Computed values

With r2SCAN+rVV10, we obtain for monoclinic CsBa₃O(N₃)₂F₃ (C2/m) a unit cell volume of 1086 Å³, a number of formula units Z of 4 and a volume per atom of 19.40 Å³. With r²SCAN, we obtain for orthorhombic CoBeB (Fdd2) a unit cell volume of 178.1 Å³, a number of formula units Z of 8 and a volume per atom of 7.420 Å³.